Simulation summary

Formula; Symmetry; Functional; Result
Al1 Cu2 Ir3; P4mm, tetragonal; PBEsol; "conventional cell volume 78.70 Å³; number of atoms in the cell 6"
Al4 B14 Ba6 O33; P-1, triclinic; vdW-DF2; cell volume V (114 atoms) 1509 Å³
F3 O1 Ru1; I4/m, tetragonal; r²SCAN+rVV10; "volume of the conventional unit cell 495.6 Å³; number of atoms in the cell 40; volume per atom 12.39 Å³"
Mg3 Pd3 Sn4; Im-3m, cubic; r2SCAN; "unit cell volume 838.4 Å³; number of formula units Z 4"
Ge1 O6 Sc2 Ti1; R3, rhombohedral; MACE-MPA-0 (machine-learned potential); "unit cell volume (hexagonal axes) 366.3 Å³; number of formula units Z 3; volume per atom 12.21 Å³"
ordered Hf0.5Zr0.5O2; P-4m2, tetragonal; PET-OMAD-S (machine-learned potential); "volume of the unit cell 65.86 Å³; number of atoms in the cell 6"
S2 Si3 Te1; P3m1, trigonal; rev-vdW-DF2; cell volume (6 atoms) 123.0 Å³
As1 Cu1 Hf1 Si1; P4/nmm, tetragonal; PBEsol; conventional cell volume (8 atoms) 123.8 Å³
Ba1 Cs2 S4 Zn2; C2/m, monoclinic; SevenNet-0+D3(BJ) (machine-learned potential); "cell volume (Z = 2) 523.3 Å³; volume per atom 29.07 Å³"
Ga1 Ir2 Sc1; Fm-3m, cubic; r2SCAN; "cell volume (Z = 4) 239.9 Å³; volume per atom 14.99 Å³"
B1 Cu1 Ti1; Cmcm, orthorhombic; r2SCAN; cell volume V (12 atoms) 130.0 Å³
Ti2CO2; I-4m2; r²SCAN+rVV10; "unit cell volume (Z = 2) 124.2 Å³; volume per atom 12.42 Å³"
Ga1 Mn1 V2; Ama2, orthorhombic; r2SCAN; "volume of the conventional unit cell (16 atoms) 200.4 Å³; volume per atom 12.52 Å³"
PbCrF6; Fm-3m; r2SCAN; volume of the unit cell (Z = 4) 620.4 Å³
Hg2 Se2 Te1 Zn1; Cmc21, orthorhombic; Stillinger-Weber (force field); "volume of the unit cell 674.2 Å³; number of formula units Z 4"
Ag1 Bi1 O1 S1; P4/nmm, tetragonal; r²SCAN+rVV10; "conventional cell volume 140.5 Å³; number of atoms in the cell 8"